Computed values

r2SCAN meta-GGA gives the (001) surface of Fe3Au2Al2 [I4/mmm] (slab: large) a F adsorption energy (r2SCAN) of 0.50 eV.

r2SCAN meta-GGA gives a (001)-oriented surface of Pt$_{2}$Ti$_{13}$N$_{12}$ [I4/mmm, no. 139] a F adsorption energy (r2SCAN) of -1.73 eV.